Calculated properties

According to optB88-vdW, FeB-type LaSi has a total magnetic moment of 0.00 μB per formula unit.
According to r2SCAN, Sc4O4N (space group R-3m) has a total magnetic moment of 0.00 μB per formula unit.
At the LDA level, Cs₂SrMnI₅Br (space group #107) (remark: another spin order may be lower) shows a total magnetic moment of 5.0 μB per formula unit.
According to HSE06, Ta₂Ru₄ZnSn (space group #227) has a total magnetic moment of 0.00 μB per formula unit.
According to r2SCAN, Th₄N (space group #221) has a total magnetic moment of 0.00 μB per formula unit.
At the r2SCAN level, LiNbO3-type LiUO₃ shows a total magnetic moment of 0.00 μB per formula unit.
At the r2SCAN level, Ba₃FeS₅ (space group #140) shows a total magnetic moment of 4.00 μB per formula unit.
At the r2SCAN level, CsThIr4Ge4 (space group P4/mmm) (remark: the magnetic order is undecided) shows a total magnetic moment of 0.71 μB per formula unit.
At the r2SCAN level, Sc2Ta2AlC2Cl (space group P63/mmc) shows a total magnetic moment of 0.00 μB per formula unit.
According to r2SCAN, Cs₃AuHg (space group #161) has a total magnetic moment of 0.00 μB per formula unit.
According to r2SCAN+U, BaYCo₄O₇ (space group #36) has a total magnetic moment of 0.00 μB per formula unit.
According to r2SCAN, Ni₂Cu₃Ag₃Al₂ (space group #6) (remark: another spin order may be lower) has a total magnetic moment of 0.87 μB per formula unit.